First-principles data

* CS2 in Pnma: PBEsol+D3(BJ) calculated direct gap E<sub>g</sub>,dir 2.541 eV